According to r²SCAN+rVV10, a-B29.4Ca13.2O57.4 (remark: a learned potential made the glass) has a high-frequency dielectric constant of 2.62 and a static dielectric constant (electronic + ionic) of 7.34. At the optB88-vdW level, Sr2FeO2F2 (space group I4/mmm) (-2.4% uniaxial strain along [110]) shows a near-Fermi-level density of states (DOS, window half-width ≈ 0.2 eV) of 0.334 states/eV per atom, a spin polarization near E_F of -74.83 % and a largest on-site spin moment of 2.899 μB.